Q: What does r²SCAN+U+rVV10 shifted to the HSE06 gap give for monoclinic MgInVCl6 [#5]?
A: The long-wavelength refractive index is 1.97, the ion-clamped dielectric constant is 3.88, the n(589 nm) is 1.89, the long-wavelength birefringence is 0.139, the optical anisotropy Δn (589 nm) is 0.392 and the absorption threshold for vertical transitions at α = 1 μm⁻¹ is 1.80 eV.

Task: estimate the GGA-PBEsol result for tetragonal ErRh2B2C [#139].
Answer: ρ 9.44 g/cm^3, signed distance to the hull of all other phases (positive above) 34 meV per atom and DOS at the Fermi level 0.34 per eV per atom

Task: estimate the r²SCAN+rVV10 result for monoclinic Ba2Zn2SnAs4 [#12].
Answer: interband imaginary permittivity ε″ at 0.5 eV 19, interband imaginary permittivity ε″ at 0.75 eV 17, interband imaginary permittivity ε″ at 1 eV 17, interband imaginary permittivity ε″ at 1.25 eV 18, interband imaginary permittivity ε″ at 1.5 eV 18 and interband imaginary permittivity ε″ at 2 eV 14

Q: What does GGA-PBEsol give for hexagonal yttrium disilicide (+3.6% axial strain along [1-100] at fixed cross-section)?
A: The wavenumber of the lowest-lying optical phonon at the Brillouin zone centre (negative if imaginary) is 145.7 cm^-1.

Q: What does r²SCAN give for rhombohedral Co2AuSi4 [#166]?
A: The bulk modulus is 162 GPa.

Q: What does r²SCAN+rVV10 give for tetragonal Ba2RhN [#123]?
A: The reflectance at a wavelength of 450 nm is 40 %, the reflectance at a wavelength of 550 nm is 51 %, the reflectance at a wavelength of 633 nm is 52 % and the reflectance at a wavelength of 650 nm is 50 %.

Q: What does HSEsol give for orthorhombic GeAs4O12 [#60]?
A: The calculated smallest direct band-gap energy Eg,dir is 4.58 eV, the ρ is 3.51 g/cm^3 and the signed distance to the hull of all other phases (positive above) is 94 meV per atom.

Task: estimate the HSE06 + SOC result for holes in hexagonal Ba3SbBO3 [#194].
Answer: Seebeck coefficient α for a doping density of 1e+18/cm³ at 300 K 644 μV K⁻¹, Seebeck coefficient α for a doping density of 1e+19/cm³ at 300 K 446 μV K⁻¹, Seebeck coefficient α for a doping density of 1e+20/cm³ at 300 K 247 μV K⁻¹ and Seebeck coefficient α for a doping density of 1e+21/cm³ at 300 K 54 μV K⁻¹

Q: What does r²SCAN+D3(BJ) give for trigonal potassium hexahydridosilicate (K2SiH6) [#164]?
A: The heat of formation is -0.3 eV/atom.

Task: estimate the SevenNet-0 (machine-learned potential) result for tetragonal CaTi2Ir3 [#123].
Answer: wavenumber of the lowest-lying optical phonon at the Brillouin zone centre (negative if imaginary) 40.20 cm^-1

Q: What does r²SCAN+rVV10 give for monoclinic Ba4SiI3 [#13]?
A: The worst-axis ρ0λ is 49.3 ×10⁻¹⁶ Ω m².

Q: What does r²SCAN with HSE06 band edges give for a Ti substitutional on Al (Ti_Al) in orthorhombic Ba3AlF9 [#62]?
A: The Franck-Condon shift dFC for capture of a hole by a center of charge 0 is 1.78 eV, the mean phonon energy Eph for capture of a hole by the 0 charge state is 56 meV, the lower-bound estimate of the Huang–Rhys parameter S for hole trapping in charge state 0 is 31.7 and the full width at half maximum of the emission band at 300 K for hole capture at charge 0 is 0.84 eV.

Task: estimate the r²SCAN result for orthorhombic Ba3Ag4Zn4 [#71].
Answer: heat of formation -0.2 eV/atom

Task: estimate the r²SCAN+U+rVV10 result for triclinic CoTcO4Br [#2].
Answer: hull distance 30 meV per atom and ρ 4.37 g/cm^3

Task: estimate the r²SCAN result for the (061) surface of Mg7In5 [Cmmm].
Answer: work function 3.8 eV

Task: estimate the r²SCAN result for Sr2Ag(AsO4)2 [C2/m].
Answer: phonon cut-off frequency ν_max 911 cm^-1 and highest long-wavelength LO phonon frequency ωLO 895 cm^-1

Q: What does r²SCAN+rVV10 with HSE06 band edges give for a C substitutional on N (C_N) in hexagonal antiperovskite Ba3SbN?
A: The full width at half maximum of the emission band at 300 K for hole capture at charge -1 is 0.33 eV.

Q: What does r²SCAN+rVV10 give for P-62m CaAgP(10-10) on P4mm BaTiO3(100)?
A: The work of separation is 1.81 J/m2, the shortest film–substrate distance is 2.29 Å and the interface dipole is -1.61 eV.

Task: estimate the r²SCAN+U result for Sr2WMoO6 [P21/c].
Answer: average Bader volume per Sr atom 15.9 Å^3, average Bader volume per W atom 9.5 Å^3, average Bader volume per Mo atom 11.8 Å^3 and average Bader volume per O atom 12.8 Å^3

Q: What does r²SCAN give for hexagonal CuHfSn [#186] (constrained to the CuTiSn lattice)?
A: The average DOS within approximately ±0.2 eV of the Fermi level is 0.282 states/eV per atom, the orientationally averaged unscreened plasma frequency is 3.461 eV, the free-carrier plasma energy in the ab plane is 2.312 eV, the c-axis Drude plasma frequency is 5.025 eV, the orientation-averaged ρλ product is 22.33 10⁻¹⁶ Ω m² and the ρλ figure of merit for basal-plane transport is 46.16 10⁻¹⁶ Ω m².

Task: estimate the HSE result for PbZrF6 [Cmme].
Answer: calculated lowest direct bandgap 6.492 eV

Task: estimate the HSE result for triclinic LiAgH2F8 [#2].
Answer: calculated band gap Eg 3.5 eV

Q: What does r²SCAN+rVV10 give for trigonal Fe2Co3Ge [#164] (-3% axial strain along [0001] at fixed cross-section)?
A: The average DOS within approximately ±0.2 eV of the Fermi level is 0.282 states/eV per atom, the DOS spin polarization near EF is 2.82 %, the highest spin magnetic moment among all atomic sites is 3.112 μ_B, the strain energy is 14.43 meV per atom and the uniaxial stress (tension positive) is -13.88 GPa.

Task: estimate the r²SCAN + SOC result for electrons in hashemite (barium chromate(VI)) (remark: The electrons are so heavy that they may hop rather than move in bands, which the calculation assumes).
Answer: maximum S²σ/τ at 300 K 13 ×10¹⁰ W/(m K² s), maximum S²σ/τ at 600 K 14 ×10¹⁰ W/(m K² s) and maximum S²σ/τ at 900 K 13 ×10¹⁰ W/(m K² s)

Task: estimate the GGA-PBEsol result for orthorhombic hafnium(IV) oxide (HfO2) [#29] (+3.6% [100]/[010] shear strain).
Answer: strain energy 5.984 meV per atom and shear stress 4.797 GPa

Task: estimate the r²SCAN + SOC result for holes in trigonal ordered MoSe1.5S0.5 [#156] (remark: The undoped crystal's own electrons and holes change the coefficient by 10 μV/K or more up to 10¹⁹ per cm³ at 900 K, and the second set's often at heavier doping and lower temperature too. Those values hang on the gap, and on giving electrons and holes the same relaxation time. r2SCAN usually makes a gap too narrow. HSE06 gives these bands a gap of 1.19 eV).
Answer: Seebeck coefficient α for a doping density of 1e+18/cm³ at 300 K 485 μV K⁻¹, Seebeck coefficient α for a doping density of 1e+19/cm³ at 300 K 289 μV K⁻¹, Seebeck coefficient α for a doping density of 1e+20/cm³ at 300 K 115 μV K⁻¹ and Seebeck coefficient α for a doping density of 1e+21/cm³ at 300 K 37 μV K⁻¹

Task: estimate the r²SCAN+rVV10 result for triclinic C16H13Cl5CoN4 [#2].
Answer: hull distance 212 meV per atom, cohesive energy Ec 4.94 eV/atom and ρ 1.86 g/cm^3

Q: What does r²SCAN give for monoclinic Na3Sc2InO6 [#12]?
A: The NN Sc–O separation is 2.14 Å, the NN In–O separation is 2.20 Å and the NN Na–O separation is 2.38 Å.

Task: estimate the r²SCAN+rVV10 result for In2O3(100) covered by ZrN(100).
Answer: shortest film–substrate distance 1.88 Å

Q: What does r²SCAN give for hexagonal DyPdSb [#186]?
A: The N(EF) is 0.077 per eV per atom.

Task: estimate the r²SCAN result for tetragonal Li2PaUN4 [#119].
Answer: calculated band gap Eg 0.6 eV

Q: What does r²SCAN+rVV10 give for rhombohedral CoHfS3 [#166]?
A: The calculated band gap Eg is 0.2 eV.